DFT results

NiFe<sub>3</sub>O<sub>5</sub>F (C2) / r2SCAN+U / unit cell volume: 410.8 Å³ / number of formula units Z: 4 / volume per atom: 10.27 Å³
MoTe2 (P21/m) / r2SCAN+rVV10 / unit cell volume: 312.7 Å³ / number of formula units Z: 4
Ni<sub>3</sub>Pd (P-6m2) / EAM (force field) / unit cell volume: 48.56 Å³ / number of atoms in the cell: 4 / volume per atom: 12.14 Å³
Ga<sub>2</sub>B<sub>2</sub>N<sub>3</sub>Sb (R3m) / r2SCAN+rVV10 / unit cell volume (hexagonal axes): 277.5 Å³ / number of formula units Z: 3
PbFCl-type barium fluoroiodide / r2SCAN+rVV10 / unit cell volume (6 atoms): 170.9 Å³ / volume per atom: 28.49 Å³
Ga<sub>4</sub>NbO<sub>8</sub> (C2/m) / r2SCAN meta-GGA / unit cell volume (Z = 2): 300.2 Å³
K<sub>2</sub>W<sub>3</sub>O<sub>9</sub> (P-3m1) / MACE-MPA-0 (machine-learned potential) / unit cell volume (14 atoms): 188.7 Å³
Cd4SSeTe2 (P3m1) / Stillinger-Weber (force field) / unit cell volume: 478.9 Å³ / number of atoms in the cell: 16
YSnSe (P4/nmm) / r2SCAN+rVV10 / unit cell volume: 150.3 Å³ / number of formula units Z: 2
ZnBeBr<sub>7</sub>Cl (C2/c) / r2SCAN+rVV10 / unit cell volume (Z = 8): 2441 Å³
SrCu2Al (R-3m) / r2SCAN meta-GGA / unit cell volume (hexagonal axes): 253.7 Å³ / number of formula units Z: 3 / volume per atom: 21.14 Å³
Mg<sub>2</sub>RhPd (Fm-3m) / r2SCAN meta-GGA / unit cell volume: 242.7 Å³ / number of formula units Z: 4